First-principles data

Ti5Si4 (space group P41212, tetragonal), Hf_Ti center (14-fold site), site fraction 1/20 by BEEF-vdW -> DOS within ~0.4 eV of EF 0.647 states/eV per atom
Ba2PtPdGa6 (space group R-3m), neutral Pd vacancy, 40-atom cell by MVS -> DOS within ~0.4 eV of EF 0.277 states/eV per atom
MnCu14Sn (space group P4/mmm) by mTASK -> DOS within ~0.4 eV of EF 0.262 states/eV per atom, spin polarization near EF 0.34 %, maximum local spin moment 4.358 Bohr magnetons
In6GaTe6Se (space group Cm, monoclinic), neutral Va_Te center (site 4 of 6), 42-atom supercell by LDA -> DOS within ~0.4 eV of EF 0.370 states/eV per atom